LuO8ScTa2 (Imm2) was studied in DFT-PBE, where its conventional cell volume (Z = 2) equals 301.3 Å³ and its volume per atom equals 12.56 Å³.
La4RuIr (Cmmm) was studied in MACE-MPA-0 (machine-learned potential), where its conventional cell volume (Z = 2) equals 394.6 Å³ and its volume per atom equals 32.88 Å³.
Within HSE06+D3(BJ), gray As (R-3m) is found to have a volume of the unit cell (hexagonal axes, 6 atoms) of 120.9 Å³.
Within DFT (r2SCAN), Co2Mo3Si3 (Cmcm) is found to have a cell volume (Z = 4) of 413.1 Å³ and a volume per atom of 12.91 Å³.
Within PET-OMAD-S (machine-learned potential), SbSn (P-6m2) is found to have a cell volume V (2 atoms) of 52.36 Å³.
GaLa2P (Cmcm) was studied in hybrid DFT (HSE06), where its cell volume (Z = 4) equals 456.3 Å³.
Cd2S2SeTe3Zn4 (C2) was studied in DFT (r2SCAN), where its volume of the unit cell equals 571.2 Å³ and its number of atoms in the cell equals 24.
CLaTi (Pmmn) was studied in SG4, where its volume of the unit cell equals 120.2 Å³, its number of formula units Z equals 2 and its volume per atom equals 20.04 Å³.
GeSi2Sn3 (Cm) was studied in r2SCAN+D3(BJ), where its conventional cell volume (Z = 2) equals 326.2 Å³.
CuMg8Pd2Pt4Zn (P2/m) was studied in hybrid DFT (HSE06), where its volume of the conventional unit cell equals 253.5 Å³ and its number of formula units Z equals 1.
Within optB88-vdW, GaGeKS3Se (P1) is found to have a unit cell volume (Z = 1) of 187.5 Å³.
monoclinic As2Zn was studied in vdW-DF-cx, where its volume of the unit cell (Z = 8) equals 554.9 Å³.